Zr2MoCu (#123)
functional: PBEsol
conventional cell volume: 69.63 Å³
number of formula units Z: 1
volume per atom: 17.41 Å³

Co4PdPt3 (#8)
functional: MACE-MPA-0 (machine-learned potential)
conventional cell volume (Z = 2): 215.8 Å³

Sr3AcRhO6 (R-3c)
functional: r2SCAN
conventional cell volume (hexagonal axes, 66 atoms): 1004 Å³

HfTa2Nb2N5 (#107)
functional: PBE
conventional cell volume (20 atoms): 220.8 Å³
volume per atom: 11.04 Å³